| crystal | symmetry | theory | remark | energy of mixing from LaNiO3 and CeNiO3 in the R-3c structure [meV/atom] |
|---|---|---|---|---|
| LaCeNi2O6 | R32 | DFT (PBEsol) | doubtful: the cell and its end members may not have kept one structure | -9.047 |